Crystal; Space group; Method; Remark; Result
CoBr2; #164; BLYP; "it relaxed far from the starting structure; from a calculation that gave no moduli"; "C11 30.7 GPa; C12 11.7 GPa; C13 0.0 GPa; C33 0.1 GPa; C44 0.1 GPa; C66 9.5 GPa"
CuPdP; P4/nmm; GGA-PBEsol; doubtful: the cell is unstable against strain in DFT; "C11 192.4 GPa; C12 152.6 GPa; C13 145.8 GPa; C33 262.2 GPa; C44 -127.0 GPa"